Within PET-OMAD-S (machine-learned potential), Pb3Se2Te (P2/m) is found to have a cell volume per atom of 30.1 Å3/atom.
ScNi2Ga (P63/mmc) was studied in r²SCAN, where its number of 4p electrons per gallium atom in filled states equals 2.6 and its band center ε_4p − E_F of occupied Ga states equals -3.16 eV.
Ga5AlSn (P4/mmm) was studied in r²SCAN, where its number of 5s electrons per tin atom in filled states equals 1.4, its band center ε_5s − E_F of occupied Sn states equals -6.69 eV, its number of 5p electrons per tin atom in filled states equals 2.3 and its band center ε_5p − E_F of occupied Sn states equals -3.37 eV.
Y5Ir2O12 (C2/m) was studied in r²SCAN, where its shear modulus equals 70 GPa and its modulus of elasticity equals 185 GPa.